Simulation summary

At the r2SCAN level, intermetallic Y2Pd5Ag in Pbam shows an unscreened plasma frequency of 4.17 eV, an rms electron group velocity at EF of 7.98 ×10⁵ m/s, an electrical resistivity times electron MFP of 23.5 ×10⁻¹⁶ Ω m², a smallest principal plasma frequency of 3.95 eV, a maximum plasma frequency of 4.29 eV and a ρ × λ (best axis) of 22.5 ×10⁻¹⁶ Ω m².
According to r2SCAN+rVV10 with HSE06 band edges, cubic BaNbO3 (110) deposited on monoclinic BiScO3 (010) (remark: this method failed a lab check: a barrier's change between two metals on one substrate) has an n-type SBH of 0.276 eV and a p-type SBH of 3.31 eV.
At the HSE06 level, intermetallic Ta3AgAu2Zn6 in Cmmm shows a lowest ω_opt(Γ) (< 0 if imaginary) of 39.24 cm^-1.
According to r2SCAN with HSE06 band edges, the vanadium self-interstitial in zircon-type YVO4 (remark: further charges may be stable) has a trap level Et − Ev (2+/+) of 3.36 eV and a trap depth Ec − Et (2+/+) of 1.13 eV.
According to HSE06, the cesium strontium cadmium chloride Cs2SrCdCl6 in Fm-3m (biaxial ε∥ = +0.8%, (110) plane) has a theoretical Eg^dir of 5.507 eV, a strain energy of 0.345 meV atom⁻¹ and a mean in-plane stress (negative in compression) of 0.331 GPa.
According to r2SCAN, the 193Ir Mössbauer spectrum of HfRhIr2 in P4/mmm has an Ir IS vs. Ir metal of 0.75 mm/s.
At the r2SCAN+U shifted to the HSE06 gap level, AgCo3(HPO4)2(PO4) in C2/c shows a static index of refraction (electronic only) of 1.75, a high-frequency relative permittivity of 3.05, a real part of the complex refractive index at 589 nm of 1.77, a long-wavelength birefringence of 0.044, a birefringence at 589 nm of 0.046 and an Abbe number Vd of 57.
According to r2SCAN, Y3MgNi2 in P4/mmm has a magnitude of e²qQ/h at the Ni site of 1.87 MHz and a highest ν_NQR(Ni) of 0.934 MHz.
According to r2SCAN, a single iridium impurity atom in iridium niobium nitride IrNb15N16 in Fmm2 has a dissolution energy of the dopant of 3.83 eV, a dopant ΔH_sol at saturation of 4.20 eV and a volume change per dopant atom of 2.5 Å3.
According to r2SCAN, Ti4Ga2CO in P-3m1 has a bulk modulus K of 159 GPa.
According to r2SCAN+rVV10 with HSE06 band edges, the ZrO2 (001) (tetragonal zirconia structure)–Pt (001) interface has an n-type SBH of 2.00 eV.
At the r2SCAN + spin-orbit coupling level, the tantalum rhodium germanide TaRhGe in Pnma (remark: The undoped crystal's own electrons and holes change the coefficient by 10 μV/K or more up to 10²¹ per cm³ at 300 K, up to 10²¹ at 600 K and up to 10²¹ at 900 K, and the second set's often at heavier doping and lower temperature too. Those values hang on the overlap, and on giving electrons and holes the same relaxation time. HSE06 gives these bands no gap) shows a ratio of c-axis electrical conductivity to relaxation time at room temperature without doping of 28 ×10¹⁸ per Ω m s, a ratio of c-axis electrical conductivity to relaxation time at 600 K without doping of 30 ×10¹⁸ per Ω m s and a ratio of c-axis electrical conductivity to relaxation time at 900 K without doping of 33 ×10¹⁸ per Ω m s.